formula; space group; functional; result
Cs2NaGdP2; Ibam; r2SCAN+rVV10; "site moments (Gd) 7.02 μB; site moments (P) -0.06 μB"
intermetallic Fe2NiPd6; Fmmm, orthorhombic; r2SCAN meta-GGA; "site moments (Fe) 3.47 μB; site moments (Ni) 0.91 μB"
C30H34Co2N4O8; P-1, triclinic; r2SCAN+rVV10; site moments (Co) 2.52 μB
CsNpVCl6; P312; r2SCAN+U; "site moments (Np) 3.71 μB; site moments (V) 2.52 μB"
intermetallic TiV3Mn4; Pmmm, orthorhombic; r2SCAN meta-GGA; site moments (Ti) -0.89 μB
cobalt indium chromium selenide CoInCr4Se8; F-43m, cubic; r2SCAN meta-GGA; "site moments (Co) -2.28 μB; site moments (Cr) 3.02 μB"
La5Pt2Ag; I4/mcm; r2SCAN meta-GGA; site moments (Ag) 0.06 μB
lithium neptunium vanadium selenide Li3NpV2Se6; P-1, triclinic; r2SCAN meta-GGA; "site moments (Np) 3.24 μB; site moments (V) 2.13 μB"
copper nickel rhodium oxide Cu3Ni2RhO6; C2/m, monoclinic; r2SCAN+U; "site moments (Ni) 1.54 μB; site moments (Rh) -0.48 μB"
CoRhPt2; P4mm; r2SCAN meta-GGA; "site moments (Co) 2.29 μB; site moments (Rh) 1.03 μB"
calcium magnesium vanadium fluoride CaMgVF6; P-31c, trigonal; r2SCAN+U; site moments (V) 2.28 μB
lithium strontium uranium chloride Li2SrUCl8; Cmmm, orthorhombic; r2SCAN+U; site moments (U) 1.87 μB
intermetallic Fe2CuGa; P4/mmm, tetragonal; r2SCAN meta-GGA; "site moments (Fe) 2.71 μB; site moments (Ga) -0.10 μB"
FeGeOS; Pca21; r2SCAN meta-GGA; site moments (S) 0.00 μB
C14H28CoN2O12; P-1, triclinic; r2SCAN+U+rVV10; site moments (Co) 2.65 μB
C16H38Cl2CuN6O8; P-1, triclinic; r2SCAN+rVV10; site moments (Cu) 0.59 μB